| Crystal | Space group | Theory | Remark | Total magnetic moment [μB/formula unit] |
|---|---|---|---|---|
| trigonal SmFeN$_2$ | P3$_1$21 | r2SCAN | 4f moments left out | 0.00 |
| ScNiPt2 | I4/mmm | r2SCAN | - | 0.77 |
| trigonal Zr$_2$Ti$_6$Ta | P3m1 | r2SCAN | - | 0.71 |
| monoclinic Li$_2$SnS$_3$ | C2/c | r2SCAN | - | 0.00 |
| monoclinic Lu$_2$Ge$_2$O$_7$ | C2/m | r2SCAN | - | 0.00 |
| tetragonal Zr$_3$Fe$_4$Ge$_4$ | I4/mmm | r2SCAN | the magnetic order is undecided | 10.54 |
| BiCuSeCl2 | Pnma | r2SCAN+rVV10 | - | 0.00 |
| Fe5Ni6Si | C2/m | PBEsol | - | 14.91 |
| orthorhombic Hf$_7$Zn | Fmm2 | r2SCAN | - | 0.00 |
| trigonal Te$_3$S | P3$_1$21 | r2SCAN+rVV10 | - | 0.00 |
| Li2W2P3Cl | P63/mmc | r2SCAN | - | 0.00 |
| NaCl-type PaN | - | r2SCAN | - | 0.00 |